Simulation summary

BaYCa₂Pt (P4/mmm, tetragonal) / DFT (r2SCAN) / cell volume V 185.2 Å³ / number of atoms in the cell 5 / volume per atom 37.05 Å³
In₄AlP₃Sb₂ (Imm2, orthorhombic) / DFT (PBEsol) / unit-cell volume 554.0 Å³ / number of atoms in the cell 20
C₆H₈CdN₁₀O₄ (C2/c, monoclinic) / r2SCAN+rVV10 / unit cell volume (Z = 4) 1180 Å³ / volume per atom 10.17 Å³
BeCd4Se3Te2 (Imm2) / SevenNet-l3i5 (machine-learned potential) / volume of the unit cell 591.6 Å³ / number of formula units Z 2